Computed values

compound & space group & case & theory & remark & result \\
\hline
GaPt3Ti3GeSi & Cm & - & r2SCAN meta-GGA & - & V/N 17.4 Å³ per atom \\
OsVLiGe & F-43m & - & r2SCAN meta-GGA & - & effective mass of electrons 0.59 m_e \\
Pt9PdTa2 & P4/mmm & - & r2SCAN meta-GGA & - & minimum Ta–Pt interatomic distance 2.68 Å; closest Pt–Pt contact distance 2.77 Å; minimum Pd–Pt interatomic distance 2.80 Å \\
V2OF5 & P1 & - & r2SCAN+U & - & elastic stiffness C11 69.9 GPa; elastic stiffness C12 -27.8 GPa; elastic stiffness C13 23.0 GPa; elastic stiffness C22 74.0 GPa; elastic stiffness C23 28.1 GPa; elastic stiffness C33 115 GPa \\
La3SbO3 & C2/m & - & HSE06 hybrid DFT & - & theoretical minimum direct band gap 1.41 eV; volumetric mass density 6.31 g/cm3; ΔE vs. competing phases -10 meV/atom \\
IrNiO4 & P2/c & - & r2SCAN+U & - & magnetization M 0.00 μB/atom \\
Li2MnAsO7C & P2_1/m & - & r2SCAN+U & - & occupation n_4p per As atom 1.2; mean energy of the filled arsenic 4p states measured from the valence band edge -5.86 eV; occupation n_2p per O atom 4.9; mean energy of the filled oxygen 2p states measured from the valence band edge -3.64 eV \\
YAl3(BO3)3(OH)3 & R3 & - & r2SCAN+rVV10 & - & shear modulus 77 GPa; E-modulus 199 GPa \\
Zn9Cu4Sr & I4/mcm & - & r2SCAN meta-GGA & - & (ρλ)_max (worst transport axis) 14.9 ×10⁻¹⁶ Ω m² \\
Zn2Ti3O8 & P4332 & Sb on Ti's site & r2SCAN, against HSE06's band edges & - & donor level below the CBM 0.50 eV; acceptor CTL w.r.t. VBM 3.92 eV; min(ET − EV, EC − ET) for the deepest defect level 0.50 eV; defect-related photoluminescence (PL) peak energy 3.41 eV; classical capture barrier height in the configuration coordinate diagram 4.01 eV \\
Ga2Rh2Mg & P4/mbm & - & r2SCAN meta-GGA & - & minimum Rh–Ga interatomic distance 2.51 Å; minimum Mg–Ga interatomic distance 2.79 Å \\
HfIn2S3 & P2_1/m & - & r2SCAN + spin-orbit coupling & The undoped crystal's own electrons and holes change the coefficient by 10 μV/K or more up to 10¹⁹ per cm³ at 300 K, up to 10²⁰ at 600 K and up to 10²⁰ at 900 K, and the second set's often at heavier doping and lower temperature too. Those values, of which some even have their sign reversed, hang on the gap, and on giving electrons and holes the same relaxation time. r2SCAN usually makes a gap too narrow. HSE06 gives these bands a gap of 0.11 eV & relaxation-time-normalized conductivity at 300 K (undoped, third-highest principal value) 0.36 ×10¹⁸ per Ω m s; relaxation-time-normalized conductivity at 600 K (undoped, third-highest principal value) 1.0 ×10¹⁸ per Ω m s; relaxation-time-normalized conductivity at 900 K (undoped, third-highest principal value) 1.5 ×10¹⁸ per Ω m s \\
RhFe2O6 & P4_2/mnm & - & r2SCAN+U & metallic, and in good metals electrons carry most of the heat & ratio of bulk to shear moduli (K/G) 2.29; compressional wave velocity 7.53 km/s; transverse wave speed cT 3.96 km/s; mean sound speed 4.42 km/s; θD 608 K; minimum lattice thermal conductivity κ_min 1.8 W/m-K \\
SnP2S6 & R3 & - & r2SCAN+rVV10 & - & occupation n_5s per Sn atom 1.2; mean energy of the filled tin 5s states measured from the valence band edge -7.86 eV; occupation n_5p per Sn atom 2.0; occupation n_3p per P atom 2.9; occupation n_3p per S atom 4.5; mean energy of the filled sulfur 3p states measured from the valence band edge -2.42 eV \\
Ti5MnRh4 & P4/mmm & - & r2SCAN meta-GGA & - & largest on-site spin moment (sphere-integrated) 0.50 Bohr magnetons \\
AlZn2Ca2 & C2/m & - & r2SCAN meta-GGA & - & (ρλ)_max (worst transport axis) 30.4 ×10⁻¹⁶ Ω m² \\